Calculated properties

We ran r2SCAN+rVV10 on Sr$_{3}$Ni in Cmcm and found that its mean Bader charge (Sr) is 0.78 e and its mean Bader charge (Ni) is -2.35 e.

We ran r²SCAN on RhV$_{3}$S$_{6}$ in P$\bar{1}$ and found that its elastic constant (C24) is -0.4 GPa, its elastic constant (C25) is -5.1 GPa, its elastic constant (C26) is -2.6 GPa, its elastic constant (C34) is 0.6 GPa, its elastic constant (C35) is 1.8 GPa and its elastic constant (C36) is -0.2 GPa.

We ran r2SCAN+rVV10 on RbCuPuTeSe$_{2}$ in P2$_{1}$/m and found that its net moment is 0.72 μB/atom.

We ran r2SCAN+D3(BJ) on a two-dimensional crystal of ZrSeTe in P6$_{3}$mc (3 layers) and found that its surface electron affinity is 4.96 eV.

When Cs$_{2}$NaLi$_{3}$As$_{2}$ in Pm is calculated with r2SCAN with spin–orbit coupling, the valence spin splitting is 0.00 meV, the valence spin splitting coefficient α is 0.11 eV Å and the conduction spin splitting is 0.00 meV.

When Fe$_{3}$CrSn$_{2}$(PO$_{4}$)$_{6}$ in R3 is calculated with r2SCAN+U, the elastic constant (C11) is 180 GPa, the elastic constant (C12) is 63.4 GPa, the elastic constant (C13) is 74.5 GPa, the elastic constant (C33) is 210 GPa, the elastic constant (C44) is 37.4 GPa and the elastic constant (C14) is 4.4 GPa.

We ran rVV10 on C6H5BrN2 in P-1 (at 4 GPa) (remark: doubtful) and found that its mean electron mass is 1.34 m_e.

We ran r²SCAN on YRhAg$_{2}$ in I4/mmm and found that its shear modulus is 41.5 GPa, its Young's modulus is 111 GPa, its Poisson ratio is 0.34, its density is 9.26 g/cm³, its hydrostatic bulk modulus is 111 GPa and its universal anisotropy index is 1.9.

When InCr5Se8 in Cm is calculated with r²SCAN, the electron mass (along b) is 0.98 m_e, the electron mass (at 19° from the normal to the bc plane) is 1.3 m_e and the electron mass (at 19° from c) is 2.9 m_e.

When Y$_{2}$CoSn$_{3}$ in Cm is calculated with HSE, the energy of formation is -0.46 eV/atom.

We ran r²SCAN on Mg$_{2}$Ni$_{6}$BC in Fm$\bar{3}$m and found that its field gradient Vzz (Mg) is 0.00 ×10²¹ V/m², its field gradient Vzz (Ni) is 1.83 ×10²¹ V/m², its field gradient's asymmetry (Ni) is 0.00, its quadrupole coupling size (Ni) is 7.16 MHz, its highest NQR line (Ni) is 3.58 MHz and its field gradient Vzz (B) is 0.00 ×10²¹ V/m².

We ran HSE on Cu$_{6}$CoF$_{12}$ in P$\bar{1}$ and found that its calculated gap of one spin is 4.24 eV.